| Crystal | Method | Interface energy [J/m²] |
|---|---|---|
| TiSi/AlAs (001) interface | r²SCAN | 0.94 |
| TiGe<sub>2</sub>/AlGaN<sub>2</sub> (0001) interface | r²SCAN | 1.31 |
| Gd/BAs (110) interface | r²SCAN | -2.65 |
| TiAl<sub>2</sub>/CdS (0001) interface | r²SCAN | 0.11 |
| LaCu<sub>2</sub>/Ge (110) interface | r²SCAN | -1.10 |
| IrSn<sub>2</sub>/6H-SiC (000-1) interface | r²SCAN | 1.59 |
| PtSi on Si(001), with segregated Y | r²SCAN | 0.25 |
| Ta<sub>2</sub>Co/β-Ga<sub>2</sub>O<sub>3</sub> (001) interface | r²SCAN | -0.39 |
| Zn on AlN(0001) | r²SCAN | 1.67 |
| Ca/InGaAs<sub>2</sub> (001) interface | r²SCAN | -3.30 |
| LaSi/Si (001) interface, with As segregated at the interface | r²SCAN | 0.39 |
| Zr<sub>2</sub>Rh/β-Ga<sub>2</sub>O<sub>3</sub> (001) interface | r²SCAN | -2.47 |
| CoSi<sub>2</sub>/Si (110) interface, with Sn segregated at the interface | r²SCAN | 1.18 |
| SrGe/β-Ga<sub>2</sub>O<sub>3</sub> (001) interface | r²SCAN | -1.67 |
| CoSi<sub>2</sub>/Si (001) interface | r²SCAN | 1.25 |
| TaNi<sub>2</sub>/GaN (0001) interface | r²SCAN | 1.09 |